First-principles data

Calculations on Be$_2$SiS$_4$ (I$\bar{4}$2m) (compare: mixture) with PBE yield a volume per atom (PBE) of 17.27 Å^3/atom and a formation energy (DFT-PBE) of -0.844 eV/atom.

Calculations on CaNi$_3$In$_2$ (P6/mmm) (compare: mixture) with PBE yield a volume per atom (PBE) of 17.97 Å^3/atom and a formation energy (DFT-PBE) of -0.226 eV/atom.